At the LDA level, ZrFe₂Ga (Fm-3m) (on the lattice of TiFe2Ga) shows a calculated band gap of 0.00 eV.
At the r2SCAN level, BaCu₂SnGe (P4/nmm) shows a colour CIELAB (L*) of 72, a colour CIELAB (a*) of 7, a colour CIELAB (b*) of 6 and a colour CIELAB (C*) of 9.
According to r2SCAN+U, Ti₂VO₆ (Pnnm) has a highest phonon frequency of 823 cm-1, a mean phonon frequency of 396 cm-1, a Debye temperature of the mean phonon frequency of 760 K, a widest phonon gap of 25 cm-1, a zero point energy of 73.6 meV/atom and an isochoric specific heat at 298 K of 0.677 J/(g K).
According to r2SCAN, Ba₂NbVO₆ (I4/mmm) has a volume of 13.2 Å³ per atom.
At the r2SCAN + SOC level, FrRuF₆ (R-3m) shows an orbital moments (spins along c, F) of 0.004 μB, an orbital moments (spins along a, Ru) of -0.032 μB and an orbital moments (spins along a, F) of 0.004 μB.
According to r2SCAN+rVV10 with HSE06 band edges, a zinc-on-antimony antisite defect in CaZn₂Sb₂ (P-3m1) (in the growth that favours it most) has a formation energy with Fermi level at valence band top (charge 0) of 1.85 eV, a formation energy with Fermi level at valence band top (charge -1) of 1.86 eV, a formation energy with Fermi level at valence band top (charge -2) of 2.31 eV and a formation energy with Fermi level at valence band top (charge -3) of 2.88 eV.
According to r2SCAN+rVV10, CsIr2Sb2 (I4/mmm) has a shear modulus of 34 GPa and a Young's modulus of 83 GPa.
At the r2SCAN+rVV10 level, a La(0001) (P6₃/mmc)/AlGaN₂(010) (Pmc2₁) [wurtzite (10-10)] junction (remark: this method failed a lab check: work of separation) shows a work of separation of 2.59 J/m².
At the r2SCAN level, BiB₂O₄F (P3₂) shows an energy above hull of 0.0 meV/atom, a cohesive energy of 5.73 eV/atom, a density of 6.17 g/cm³ and a formation energy with spin-orbit coupling of -2.305 eV/atom.
According to r2SCAN+rVV10, Cs₂RbGaSb₂ (Ibam) has a field gradient Vzz (Cs) of -9.60 ×10²¹ V/m², a field gradient's asymmetry (Cs) of 0.59, a quadrupole coupling size (Cs) of 0.796 MHz, a highest NQR line (Cs) of 0.164 MHz, a field gradient Vzz (Rb) of -7.27 ×10²¹ V/m² and a field gradient's asymmetry (Rb) of 0.49.
At the r2SCAN level, AgGa₄Al₃ (C2/m) shows an elastic constant (C11) of 116 GPa, an elastic constant (C12) of 54.4 GPa, an elastic constant (C13) of 41.4 GPa, an elastic constant (C22) of 96.8 GPa, an elastic constant (C23) of 65.8 GPa and an elastic constant (C33) of 98.8 GPa.
According to HISS, Nb2Ru (P-3m1) has a lowest optical phonon at the zone centre (negative if imaginary) of 195.4 cm⁻¹.